{"compound": "Ba8RhAg2Au", "space_group": "P2/m", "method": "r2SCAN", "energy above hull [meV/atom]": 26, "cohesive energy [eV/atom]": 2.86, "states at Fermi level [per eV per atom]": 0.67, "unenhanced Sommerfeld coefficient [mJ/(mol K²)]": 19.0, "density [g/cm³]": 4.63, "formation energy with spin-orbit coupling [eV/atom]": -0.284}
{"compound": "Mg14GaSi", "space_group": "Amm2", "method": "r2SCAN", "energy above hull [meV/atom]": 90, "cohesive energy [eV/atom]": 1.95, "states at Fermi level [per eV per atom]": 0.37, "unenhanced Sommerfeld coefficient [mJ/(mol K²)]": 13.8, "density [g/cm³]": 2.13}
{"compound": "Mg2SrO3", "space_group": "P-3m1", "method": "PET-OMAD-S (machine-learned potential)", "entropy at 298.15 K [J/(mol K)]": 117.36}
{"compound": "BiAl2Se4", "space_group": "P4/nnc", "method": "a learned potential, harmonic, at constant volume, on a structure that the potential relaxed and DFT didn't", "harmonic heat capacity at 298 K by a learned potential [J/(mol K)]": 160.3}
{"compound": "Mg3Ni7As4", "space_group": "C2/m", "method": "r2SCAN", "energy above hull [meV/atom]": 19, "cohesive energy [eV/atom]": 3.89, "states at Fermi level [per eV per atom]": 0.54, "unenhanced Sommerfeld coefficient [mJ/(mol K²)]": 17.8, "density [g/cm³]": 6.77}
{"compound": "SrMnNb2N4", "space_group": "Cmcm", "method": "r2SCAN", "energy above hull [meV/atom]": 83, "cohesive energy [eV/atom]": 5.69, "states at Fermi level [per eV per atom]": 0.09, "unenhanced Sommerfeld coefficient [mJ/(mol K²)]": 1.76, "density [g/cm³]": 6.63}
{"compound": "SrMo2Si2C", "space_group": "P4/mmm", "system": "+3.6% shear strain between [100] and [001]", "method": "PBEsol+DMFT", "electronic heat capacity coefficient γ [mJ/(mol K²)]": 8.856}
{"compound": "Ir2HfGa", "space_group": "I4/mmm", "method": "r2SCAN", "energy above hull [meV/atom]": 0.0, "cohesive energy [eV/atom]": 6.74, "states at Fermi level [per eV per atom]": 0.20, "unenhanced Sommerfeld coefficient [mJ/(mol K²)]": 1.92, "density [g/cm³]": 16.86, "formation energy with spin-orbit coupling [eV/atom]": -0.864}
{"compound": "Mg2NiPt9", "space_group": "P4/mmm", "method": "r2SCAN", "energy above hull [meV/atom]": 6, "cohesive energy [eV/atom]": 5.38, "states at Fermi level [per eV per atom]": 0.92, "unenhanced Sommerfeld coefficient [mJ/(mol K²)]": 26.0, "density [g/cm³]": 17.35, "formation energy with spin-orbit coupling [eV/atom]": -0.426}
{"compound": "Sc6CoNi2", "space_group": "Immm", "method": "r2SCAN", "energy above hull [meV/atom]": 38, "cohesive energy [eV/atom]": 4.50, "states at Fermi level [per eV per atom]": 0.77, "unenhanced Sommerfeld coefficient [mJ/(mol K²)]": 16.20, "density [g/cm³]": 4.40}
{"compound": "YSc2PtGa3Ge2", "space_group": "Amm2", "method": "r2SCAN", "energy above hull [meV/atom]": 11, "cohesive energy [eV/atom]": 4.65, "states at Fermi level [per eV per atom]": 0.43, "unenhanced Sommerfeld coefficient [mJ/(mol K²)]": 9.09, "density [g/cm³]": 7.35, "formation energy with spin-orbit coupling [eV/atom]": -0.854}
{"compound": "NaTm(SO4)2", "space_group": "P21/m", "method": "r2SCAN", "vibrational entropy (50 K) [J/(mol K)]": 20, "vibrational entropy (100 K) [J/(mol K)]": 68, "vibrational entropy (200 K) [J/(mol K)]": 156, "vibrational entropy (298 K) [J/(mol K)]": 228, "vibrational entropy (600 K) [J/(mol K)]": 388, "vibrational entropy (1000 K) [J/(mol K)]": 526}
{"compound": "LaMg2Ni", "space_group": "Cmcm", "method": "r2SCAN+DMFT at 600 K with a fixed double counting", "magnetic ions' share of the states at the poorer edge of the gap by DMFT, taken as 0 if there is no gap or a wide band sets it [%]": 0.00, "electronic heat capacity coefficient by DMFT [mJ/(mol K²)]": 5.92}
{"compound": "chromium antimonate (CrSbO4)", "space_group": "Cmmm", "method": "r2SCAN+U", "vibrational entropy (50 K) [J/(mol K)]": 2.4, "vibrational entropy (100 K) [J/(mol K)]": 15.6, "vibrational entropy (200 K) [J/(mol K)]": 52.8, "vibrational entropy (298 K) [J/(mol K)]": 89.4, "vibrational entropy (600 K) [J/(mol K)]": 175.2, "vibrational entropy (1000 K) [J/(mol K)]": 247.2}
{"compound": "BaCa3F8", "space_group": "Pm-3m", "method": "r2SCAN", "vibrational entropy (50 K) [J/(mol K)]": 18, "vibrational entropy (100 K) [J/(mol K)]": 79, "vibrational entropy (200 K) [J/(mol K)]": 211, "vibrational entropy (298 K) [J/(mol K)]": 313, "vibrational entropy (600 K) [J/(mol K)]": 510, "vibrational entropy (1000 K) [J/(mol K)]": 660}
{"compound": "LaYNi2P2", "space_group": "P-3m1", "method": "r2SCAN", "energy above hull [meV/atom]": 3, "cohesive energy [eV/atom]": 5.32, "states at Fermi level [per eV per atom]": 0.45, "unenhanced Sommerfeld coefficient [mJ/(mol K²)]": 6.36, "density [g/cm³]": 6.29}
{"compound": "Mo4Cr", "space_group": "I4/m", "method": "r2SCAN", "energy above hull [meV/atom]": 97, "cohesive energy [eV/atom]": 5.10, "states at Fermi level [per eV per atom]": 0.40, "unenhanced Sommerfeld coefficient [mJ/(mol K²)]": 4.70, "density [g/cm³]": 9.64}
{"compound": "LaRhPtAl2", "space_group": "P4/nmm", "system": "(100)-oriented surface, 6.5 Å film", "method": "PBEsol+DMFT", "electronic heat capacity coefficient γ [mJ/(mol K²)]": 6.420}
{"compound": "DyCoSn", "space_group": "Pnma", "method": "r2SCAN", "energy above hull [meV/atom]": 51, "states at Fermi level [per eV per atom]": 0.51, "unenhanced Sommerfeld coefficient [mJ/(mol K²)]": 3.63, "density [g/cm³]": 9.03, "net moment without 4f moments [μB per formula unit]": 0.00, "formation energy with spin-orbit coupling [eV/atom]": -0.508}
{"compound": "Ra2YPtO6", "space_group": "Fm-3m", "method": "r2SCAN", "energy above hull [meV/atom]": 0.0, "cohesive energy [eV/atom]": 5.41, "states at Fermi level [per eV per atom]": 0.54, "unenhanced Sommerfeld coefficient [mJ/(mol K²)]": 12.8, "density [g/cm³]": 9.15, "formation energy with spin-orbit coupling [eV/atom]": -2.453}
{"compound": "Fe2AlB2", "space_group": "Cmmm", "system": "+3.6% shear strain between [100] and [001]", "method": "PBEsol+DMFT", "electronic heat capacity coefficient γ [mJ/(mol K²)]": 25.775}
{"compound": "LiLa2PdO6", "space_group": "P21/c", "method": "r2SCAN", "energy above hull [meV/atom]": 22, "cohesive energy [eV/atom]": 5.44, "states at Fermi level [per eV per atom]": 0.42, "unenhanced Sommerfeld coefficient [mJ/(mol K²)]": 9.8, "density [g/cm³]": 6.63}
{"compound": "SrHfCu4Al2", "space_group": "P-6m2", "method": "r2SCAN", "energy above hull [meV/atom]": 79, "cohesive energy [eV/atom]": 4.10, "states at Fermi level [per eV per atom]": 0.37, "unenhanced Sommerfeld coefficient [mJ/(mol K²)]": 7.04, "density [g/cm³]": 6.74, "formation energy with spin-orbit coupling [eV/atom]": -0.239}
{"compound": "Yb2O2Te", "space_group": "P-3m1", "method": "r2SCAN", "energy above hull [meV/atom]": 18, "cohesive energy [eV/atom]": 5.24, "states at Fermi level [per eV per atom]": 1.81, "unenhanced Sommerfeld coefficient [mJ/(mol K²)]": 21.35, "density [g/cm³]": 9.00, "formation energy with spin-orbit coupling [eV/atom]": -2.853}
{"compound": "ZrIrBi", "space_group": "F-43m", "method": "r2SCAN", "vibrational entropy (50 K) [J/(mol K)]": 12.6, "vibrational entropy (100 K) [J/(mol K)]": 40.5, "vibrational entropy (200 K) [J/(mol K)]": 83.7, "vibrational entropy (298 K) [J/(mol K)]": 111.6, "vibrational entropy (600 K) [J/(mol K)]": 162.9, "vibrational entropy (1000 K) [J/(mol K)]": 201.0}
{"compound": "Zn5SeS4", "space_group": "P3m1", "method": "r2SCAN", "isochoric heat capacity (50 K) [J/(mol K)]": 63, "isochoric heat capacity (100 K) [J/(mol K)]": 135, "isochoric heat capacity (200 K) [J/(mol K)]": 206, "isochoric heat capacity (298 K) [J/(mol K)]": 228, "isochoric heat capacity (600 K) [J/(mol K)]": 244, "isochoric heat capacity (1000 K) [J/(mol K)]": 247}
{"compound": "WPd6Ga", "space_group": "P4/mmm", "method": "r2SCAN", "energy above hull [meV/atom]": 69, "cohesive energy [eV/atom]": 4.66, "states at Fermi level [per eV per atom]": 0.51, "unenhanced Sommerfeld coefficient [mJ/(mol K²)]": 9.68, "density [g/cm³]": 12.54, "formation energy with spin-orbit coupling [eV/atom]": -0.231}
{"compound": "HfZr4TiSi4", "space_group": "P4/m", "method": "r2SCAN", "energy above hull [meV/atom]": 15, "cohesive energy [eV/atom]": 6.15, "states at Fermi level [per eV per atom]": 0.57, "unenhanced Sommerfeld coefficient [mJ/(mol K²)]": 13.4, "density [g/cm³]": 6.44, "formation energy with spin-orbit coupling [eV/atom]": -0.903}
{"compound": "CaCoN3", "space_group": "Pmma", "method": "r2SCAN", "energy above hull [meV/atom]": 49, "cohesive energy [eV/atom]": 4.62, "states at Fermi level [per eV per atom]": 0.27, "unenhanced Sommerfeld coefficient [mJ/(mol K²)]": 3.25, "density [g/cm³]": 3.37}
{"compound": "CaGa2Sb2O7", "space_group": "R32", "method": "r2SCAN, harmonic, at constant volume", "harmonic heat capacity at 298 K by r2SCAN [J/(mol K)]": 233}
{"compound": "AmPN3", "space_group": "C2221", "method": "r2SCAN", "energy above hull [meV/atom]": 59, "cohesive energy [eV/atom]": 4.83, "states at Fermi level [per eV per atom]": 0.11, "unenhanced Sommerfeld coefficient [mJ/(mol K²)]": 1.35, "density [g/cm³]": 7.95, "formation energy with spin-orbit coupling [eV/atom]": -0.876}
{"compound": "La10Y9S27", "space_group": "C2/m", "method": "r2SCAN", "energy above hull [meV/atom]": 0.0, "cohesive energy [eV/atom]": 5.90, "states at Fermi level [per eV per atom]": 0.10, "unenhanced Sommerfeld coefficient [mJ/(mol K²)]": 11.0, "density [g/cm³]": 4.59}